Calculated properties

Formula  Symmetry  Functional  Result
Cu2CdGeTeS3  Cm  r2SCAN meta-GGA  vibrational entropy (50 K) 40.8 J/(mol K); vibrational entropy (100 K) 105.6 J/(mol K); vibrational entropy (200 K) 208.8 J/(mol K); vibrational entropy (298 K) 280.0 J/(mol K); vibrational entropy (600 K) 414.4 J/(mol K); vibrational entropy (1000 K) 514.4 J/(mol K)
YIrCuGe2  I-4m2, #119  r2SCAN meta-GGA  energy above hull 88 meV/atom; cohesive energy 5.19 eV/atom; states at Fermi level 0.68 per eV per atom; unenhanced Sommerfeld coefficient 8.05 mJ/(mol K²); density 9.41 g/cm³; formation energy with spin-orbit coupling -0.608 eV/atom